Crystal	Space group	System	Method	Remark	Thermoelectric power (TEP) at 300 K with doping of 1e+18 per cubic centimetre [uV/K]	Thermoelectric power (TEP) at 300 K with doping of 1e+19 per cubic centimetre [uV/K]	Thermoelectric power (TEP) at 300 K with doping of 1e+20 per cubic centimetre [uV/K]
BiSe2	C2/m	electrons	r2SCAN+SOC	The undoped crystal's own electrons and holes change the coefficient by 10 μV/K or more up to 10¹⁹ per cm³ at 600 K and up to 10¹⁹ at 900 K, and the second set's often at heavier doping and lower temperature too. Those values hang on the gap, and on giving electrons and holes the same relaxation time. r2SCAN usually makes a gap too narrow. HSE06 gives these bands a gap of 0.45 eV	-326	-144	-46